Cu2FeCa3O6 [C2/m] by HSE (remark: another spin order may be lower) -> magnetic moment 4.00 μB per formula unit
AlZr [P6mm] by r²SCAN (remark: the magnetic order is undecided) -> magnetic moment per formula unit 0.01 μB
RuZn4O6 [R-3c] by GGA-PBEsol (remark: another spin order may be lower) -> total spin moment per formula unit 2.01 μB
TlOCl [P4/nmm] by r²SCAN -> magnetic moment 0.00 μB/formula unit
ScBaNaGe2O7 [P-1] by GGA-PBEsol -> net moment 0.00 μB/formula unit
PaCCl [P4/nmm] by r²SCAN+rVV10 -> magnetic moment per formula unit 0.00 μB
Ni3CoSi8 [I4/mmm] by r²SCAN -> total spin moment per formula unit 0.00 μB
TaAcO4 [I41/a] by r²SCAN -> total spin moment 0.00 μB/formula unit
MnTi2 [Cmcm] by r²SCAN -> total spin moment 0.00 μB per formula unit
L12 Pd3Ni by r²SCAN -> magnetic moment 2.02 μB per formula unit
Mn2GeIn [P4/mmm] by PBEsol+SOC (remark: another spin order may be lower) -> total magnetic moment 3.73 μB per formula unit
AlPt4Ge3 [Pmn21] by OFR2 -> net moment 0.00 μB/formula unit
KC4N3 [Pmmn] by r²SCAN -> magnetic moment 0.00 μB per formula unit
ZrSc2Y2P3 [P-3m1] by r²SCAN+rVV10 (remark: the magnetic order is undecided) -> net magnetic moment 0.95 μB per formula unit
Eu6Hf3Zr2S16 [I4/mmm] by PBE+U (remark: another spin order may be lower) -> net moment per formula unit 42.01 μB
FeSiO3 [Pbca] by r²SCAN+U (remark: in its own antiferromagnetic order) -> total magnetic moment 0.00 μB per formula unit